formula; space group; case; functional; remark; lattice thermal conductivity along the a axis within a single 100 nm grain [W m⁻¹ K⁻¹]; κL along b in a single 100 nm grain [W m⁻¹ K⁻¹]; lattice thermal conductivity along the c axis within a single 100 nm grain [W m⁻¹ K⁻¹]
orthorhombic CrDyO3; -; at 600 kelvin; r2SCAN+U; -; 3.3; 3.1; 3.0
Cr3FeMn2O8; R-3m; at 600 kelvin; r2SCAN+U; -; 7.0; 7.0; 6.5
Ga2Mn3O8; C2/m; at 300 kelvin; r2SCAN+U; -; 5.5; 10; 5.2
tongbaite (C2Cr3); -; at 600 kelvin; r2SCAN meta-GGA; "metallic, and in good metals electrons carry most of the heat; the lattice part leaves out scattering by electrons, so may be too high"; 4.7; 9.8; 4.2
Ba2Mg2P3; C2/m; at 600 kelvin; r2SCAN+rVV10; -; 1.0; 1.6; 0.97
BaCuLaO4; I4mm; at 300 kelvin; r2SCAN meta-GGA; -; 2.6; 2.6; 1.7
Co2GaSbV2; I-42d; at 600 kelvin; r2SCAN meta-GGA; -; 5.5; 5.5; 4.5
O3TeZn; Pbca; at 300 kelvin; r2SCAN meta-GGA; -; 1.6; 1.6; 0.94
chalcopyrite N2NaP; -; at 600 kelvin; r2SCAN meta-GGA; -; 6.6; 6.6; 5.4
Ba3F3Se; R-3; at 300 kelvin; r2SCAN+rVV10; -; 1.7; 1.7; 1.9
Al2MgS2Se2; R-3m; at 300 kelvin; r2SCAN+rVV10; -; 12; 12; 0.93
La3O24Y13; C2; at 600 kelvin; r2SCAN meta-GGA; -; 2.9; 2.7; 2.9